{"compound": "InPd4Ca2Si3", "space_group": "P-4m2", "method": "r2SCAN meta-GGA", "density of states at the Fermi energy [per eV per atom]": 0.46}
{"compound": "Y11Pd4Zn9", "space_group": "Cmmm", "method": "r2SCAN meta-GGA", "avg. Bader charge (Y) [e]": 1.53, "avg. Bader charge (Pd) [e]": -1.60, "avg. Bader charge (Zn) [e]": -1.16}
{"compound": "α-SnSe", "space_group": "Pnma", "system": "As on Se's site, in the growth that favours it most", "method": "r²SCAN+rVV10 with HSE06 band edges", "formation energy (charge +1, Fermi level at VBM) [eV]": 1.01, "formation energy (charge 0, Fermi level at VBM) [eV]": 0.76, "formation energy (charge -1, Fermi level at VBM) [eV]": 0.90}
{"compound": "Fe2Ru4GaAl", "space_group": "P4/mmm", "method": "r2SCAN meta-GGA", "free-carrier plasma frequency [eV]": 3.76, "RMS Fermi velocity [×10⁵ m/s]": 3.28, "ρ0λ product [×10⁻¹⁶ Ω m²]": 12.9, "plasma frequency along the direction where it is lowest [eV]": 3.52, "ħω_p (max) [eV]": 3.87, "resistivity–mean free path product along the best axis [×10⁻¹⁶ Ω m²]": 12.3}
{"compound": "h-WO3", "space_group": "P6_3/mcm", "system": "electrons as charge carriers", "method": "HSE06 with spin–orbit coupling", "S at carrier concentration 1e+18 cm⁻³ and T = 900 K [μV K⁻¹]": -612, "S at carrier concentration 1e+19 cm⁻³ and T = 900 K [μV K⁻¹]": -417, "S at carrier concentration 1e+20 cm⁻³ and T = 900 K [μV K⁻¹]": -238, "S at carrier concentration 1e+21 cm⁻³ and T = 900 K [μV K⁻¹]": -86}
{"compound": "Ti3C2", "space_group": "C2/m", "method": "r2SCAN meta-GGA", "remark": "metallic, and in good metals electrons carry most of the heat", "κe (Wiedemann–Franz, 300 K) [W/m·K]": 41, "Pugh's ratio B/G": 1.38, "P-wave velocity VP [km/s]": 8.84, "transverse sound velocity [km/s]": 5.37, "Debye velocity [km/s]": 5.93, "Debye temperature TD [K]": 768, "minimum lattice thermal conductivity [W/m·K]": 2.1}
{"compound": "RaCuO2", "space_group": "Cmcm", "method": "r2SCAN meta-GGA", "distance between the nearest copper and oxygen atoms [Å]": 1.87, "distance between the nearest radium and oxygen atoms [Å]": 2.75}
{"compound": "LaAu6Si2", "space_group": "P4/mmm", "method": "HISS", "electronic density of states near the Fermi level (within about 0.4 eV) [states/eV per atom]": 0.308}
{"compound": "Au4Mg2Sr", "space_group": "I4/mmm", "method": "r2SCAN meta-GGA", "ε′(633 nm)": -8.6, "imaginary relative permittivity (2nk) at 633 nm": 23}
{"compound": "Cu3Ba6N5", "space_group": "P4_2mc", "method": "r2SCAN meta-GGA", "compression modulus [GPa]": 55}
{"compound": "BaAl2O7B2", "space_group": "R32", "system": "nickel substituting for aluminum", "method": "HSE06 hybrid DFT", "ε(0/+1) − Ev [eV]": 0.13, "donor ionization energy (0/+1) [eV]": 6.25, "acceptor ionization energy (-1/0) [eV]": 2.64, "Ec − ε(-1/0) [eV]": 3.74}
{"compound": "CaScIrO6", "space_group": "P-31c", "system": "at 300 K", "method": "r2SCAN meta-GGA", "frequency ω at which the normalized cumulative κL of 100 nm grains reaches 50% [cm-1]": 64, "frequency ω at which the normalized cumulative κL of 100 nm grains reaches 90% [cm-1]": 184}
{"compound": "NbCu2TlS4", "space_group": "Ama2", "method": "r²SCAN shifted to the HSE06 gap", "long-wavelength index of refraction": 2.57, "electronic part of the relative permittivity (εel)": 6.63, "RI at 589 nm": 2.82, "static electronic birefringence": 0.135, "refractive-index anisotropy at 589 nm": 0.159, "direct absorption edge (α = 1 μm⁻¹) [eV]": 2.68}
{"compound": "RhCu", "space_group": "I41/amd", "method": "HSE06 hybrid DFT", "electronic density of states near the Fermi level (within about 0.2 eV) [states/eV per atom]": 0.542, "⟨vF⟩ [10⁵ m/s]": 3.679}
{"compound": "Ca2Zn15Ga2", "space_group": "R-3m", "system": "dilute La solute", "method": "r2SCAN meta-GGA", "remark": "it replaces Ca; with a chemical potential of -1.33 eV for the replaced atom", "ΔH_sol (elemental solute reference) [eV]": -2.15}
{"compound": "LaTlBr4", "space_group": "C2/c", "method": "r²SCAN+rVV10 shifted to the HSE06 gap", "long-wavelength index of refraction": 1.87, "electronic part of the relative permittivity (εel)": 3.49, "RI at 589 nm": 1.92, "static electronic birefringence": 0.080, "refractive-index anisotropy at 589 nm": 0.090, "Abbe no.": 24}
{"compound": "a-O45.45Si36.36N18.18", "method": "r²SCAN+rVV10", "remark": "a learned potential made the glass; the cells have voids", "Cahill minimum lattice thermal conductivity at 300 K [W/m·K]": 1.2, "Cahill–Pohl κ_min(T → ∞) [W/m·K]": 1.5, "longitudinal sound velocity [km/s]": 7.01, "S-wave velocity [km/s]": 4.11}
{"compound": "Ru3Sn7", "space_group": "Im-3m", "method": "r2SCAN meta-GGA", "reflectance (λ = 450 nm) [%]": 52, "reflectance (λ = 550 nm) [%]": 46, "reflectance (λ = 633 nm) [%]": 38, "reflectance (λ = 650 nm) [%]": 38}
{"compound": "Co2AlGe2", "space_group": "P-3m1", "method": "r2SCAN meta-GGA", "mean ε2 over 800–2500 nm (interband only, no Drude term)": 19}
{"compound": "CaCN2", "space_group": "R-3m", "system": "copper in an interstitial position, under the most favorable growth conditions for the defect", "method": "r²SCAN with HSE06 band edges", "remark": "further charges may be stable", "defect formation energy at mid-gap [eV]": 2.93}
{"compound": "Ga3In4ZnSr2", "space_group": "P-4m2", "method": "r2SCAN meta-GGA", "reflectance (λ = 450 nm) [%]": 62, "reflectance (λ = 550 nm) [%]": 61, "reflectance (λ = 633 nm) [%]": 60, "reflectance (λ = 650 nm) [%]": 60}
{"compound": "Mn2GeI6", "space_group": "P-31m", "system": "two-dimensional crystal, 2L", "method": "LDA+U", "remark": "not the ground state", "net magnetization [μB per atom]": 1.1}
{"compound": "SnZr2Mg", "space_group": "I4/mmm", "method": "r2SCAN meta-GGA", "free-carrier plasma frequency [eV]": 3.94, "RMS Fermi velocity [×10⁵ m/s]": 4.97, "ρ0λ product [×10⁻¹⁶ Ω m²]": 16.5, "plasma frequency along the direction where it is lowest [eV]": 2.39, "ħω_p (max) [eV]": 4.51, "resistivity–mean free path product along the best axis [×10⁻¹⁶ Ω m²]": 12.9}
{"compound": "Pd7Co", "space_group": "Fm-3m", "method": "r2SCAN meta-GGA", "shear elastic modulus [GPa]": 65.1, "Young's modulus of elasticity [GPa]": 175, "transverse contraction ratio": 0.34, "density [g/cc]": 11.4, "bulk modulus −V(∂P/∂V) [GPa]": 182, "universal elastic anisotropy index": 0.75}